We ran r²SCAN+rVV10 on tetragonal PtKRb2H3 in P4/mmm, #123 and found that its total magnetic moment is 0.00 μB/formula unit.
We ran GGA-PBE on Cs2Rb7I9 in Fmmm and found that its total magnetic moment is 0.00 μB/formula unit.
When trigonal Gd2NBr2 in P-3m1, #164 is calculated with r²SCAN+rVV10, the total magnetic moment is 14.6 μB/formula unit.
When LiReO4 in I41/a is calculated with r²SCANh, the total magnetic moment is 0.00 μB/formula unit.